First-principles data

Ge3Si (space group P-4m2, no. 115)
functional: GFN1-xTB (tight binding)
cell volume V: 189.8 Å³
number of formula units Z: 2

Na4BiSb3Te8 (space group R-3m)
functional: r2SCAN+rVV10
unit cell volume (hexagonal axes): 1506 Å³
number of atoms in the cell: 48

Al3CuNiCo (space group P3m1, no. 156)
functional: EAM (force field)
cell volume V (Z = 1): 80.03 Å³

CuPt-ordered AlInP2 (space group R3m, no. 160)
functional: PET-MAD-S 1.6 (machine-learned potential)
volume of the conventional unit cell (hexagonal axes, 12 atoms): 276.4 Å³

Ag2B (space group P63/mmc)
functional: LDA
cell volume: 79.74 Å³
number of formula units Z: 2
volume per atom: 13.29 Å³

SmAuSb2 (space group P4/nmm)
functional: r2SCAN+rVV10
volume of the unit cell (Z = 2): 195.8 Å³
volume per atom: 24.47 Å³

LiPt5 (space group P4/mmm, no. 123)
functional: PBEsol
volume of the unit cell (6 atoms): 86.87 Å³

MnP-type platinum monogermanide (space group Pnma, no. 62)
functional: MS2
unit cell volume (8 atoms): 127.9 Å³

ZnSb (zinc monoantimonide) (space group Pnnm, no. 58)
functional: r²SCAN
cell volume V (Z = 4): 205.2 Å³

Ga5PAs4 (space group R3m, no. 160)
functional: PBE
unit cell volume (hexagonal axes): 693.4 Å³
number of atoms in the cell: 30
volume per atom: 23.11 Å³

ZnCu (space group P4/nmm, no. 129)
functional: r²SCAN
cell volume: 100.2 Å³
number of formula units Z: 4

Sn7Ge3PbSi (space group P3m1, no. 156)
functional: PBEsol
unit cell volume (Z = 1): 370.6 Å³